Simulation summary

ReMo3Se8 [Pmm2, orthorhombic]; DFT-LDA; unit cell volume: 232.4 Å³; number of formula units Z: 1
PdLiKCl6 [P312, trigonal]; r2SCAN meta-GGA; unit cell volume (9 atoms): 240.8 Å³; volume per atom: 26.75 Å³
MoTe2 (molybdenum(IV) telluride) [P6_3mc, hexagonal]; rVV10; unit cell volume (Z = 4): 322.1 Å³; volume per atom: 26.84 Å³
Rh2Ca3Sr2 [C2/m, monoclinic]; r2SCAN meta-GGA; unit cell volume (14 atoms): 425.3 Å³
CsReS4 [I41/amd]; MACE-MPA-0 (machine-learned potential); conventional cell volume (24 atoms): 827.5 Å³
W5Mo4 [P-3m1, trigonal]; r²SCAN+rVV10+SOC; cell volume (Z = 1): 141.0 Å³; volume per atom: 15.67 Å³
CuLi2Ge [F-43m, cubic]; PET-OMAD-S (machine-learned potential); volume of the conventional unit cell: 203.0 Å³; number of atoms in the cell: 16
Au2TeI6 [C2/c]; r²SCAN+rVV10; cell volume (36 atoms): 1398 Å³
LuNiIn [P-62m]; r2SCAN meta-GGA; unit cell volume: 170.8 Å³; number of atoms in the cell: 9
Ti3SnN [Cmcm]; DFT (PBEsol); volume of the conventional unit cell: 292.3 Å³; number of atoms in the cell: 20
TiZr4ScSi4 [P4/m, tetragonal]; r2SCAN meta-GGA; unit cell volume: 182.4 Å³; number of formula units Z: 1
Na2MnRuO6 [P21/c]; r²SCAN+U; cell volume: 203.0 Å³; number of formula units Z: 2
Ga3In2P4As [R3m, rhombohedral]; GFN1-xTB (tight binding); unit cell volume (hexagonal axes, 30 atoms): 716.9 Å³
AgZn2InS4 [P3m1]; r²SCAN+rVV10; conventional cell volume: 157.2 Å³; number of atoms in the cell: 8; volume per atom: 19.65 Å³
TiS (titanium monosulphide) [P-6m2, hexagonal]; r²SCAN+rVV10; volume of the conventional unit cell (Z = 1): 29.42 Å³
Mo2FePt9 [P4/mmm]; HSE12; volume of the conventional unit cell: 180.8 Å³; number of atoms in the cell: 12